| compound | symmetry | system | method | result |
|---|---|---|---|---|
| trigonal Cr2WMoN4 | P3m1 | - | PBEsol+DMFT | largest lasting moment of a d shell in the paramagnet 0.978 μB; largest instantaneous moment of a d shell 2.100 μB |
| tetragonal TaCo2Ni | I-4m2 | - | PBEsol+DMFT | largest lasting moment of a d shell in the paramagnet 0.466 μB; largest instantaneous moment of a d shell 1.474 μB; mass enhancement of the quasiparticles 1.687 |
| trigonal Ti2SiCrC4 | P3m1 | - | PBEsol+DMFT | largest lasting moment of a d shell in the paramagnet 1.890 μB; largest instantaneous moment of a d shell 2.495 μB |
| tetragonal rhodium monoboride | I4_1md | - | PBEsol+DMFT | largest lasting moment of a d shell in the paramagnet 0.000 μB; largest instantaneous moment of a d shell 1.276 μB; mass enhancement of the quasiparticles 1.073 |
| monoclinic Li2NiO3 | C2/m | (010) surface plane, film thickness 12.6 Å | PBEsol+DMFT | largest lasting moment of a d shell in the paramagnet 0.834 μB; largest instantaneous moment of a d shell 1.402 μB; mass enhancement of the quasiparticles 3.246 |
| orthorhombic cadmium ferrite | Imma | - | PBEsol+DMFT | largest lasting moment of a d shell in the paramagnet 4.742 μB; largest instantaneous moment of a d shell 4.766 μB |
| Co3Pt | Pmmn | - | PBEsol+DMFT | largest lasting moment of a d shell in the paramagnet 0.893 μB; largest instantaneous moment of a d shell 1.668 μB; mass enhancement of the quasiparticles 2.268 |
| orthorhombic NiAu4Cu3 | Pmmm | - | PBEsol+DMFT | largest lasting moment of a d shell in the paramagnet 0.320 μB; largest instantaneous moment of a d shell 0.990 μB; mass enhancement of the quasiparticles 1.544 |
| CrB-type manganese monoboride | - | - | PBEsol+DMFT | largest lasting moment of a d shell in the paramagnet 1.070 μB; largest instantaneous moment of a d shell 2.148 μB; mass enhancement of the quasiparticles 2.630 |
| CaFeC | - | (100) surface slab, around 12 Å in thickness, indices relative to the ordered structure's axes, outermost Ca exchanged for Cd | PBEsol+DMFT | largest lasting moment of a d shell in the paramagnet 0.308 μB; largest instantaneous moment of a d shell 1.770 μB; mass enhancement of the quasiparticles 1.252 |
| C4H12CuN2O4 | P21/c | at 0.5 GPa | PBEsol+DMFT | largest lasting moment of a d shell in the paramagnet 0.804 μB; largest instantaneous moment of a d shell 0.910 μB |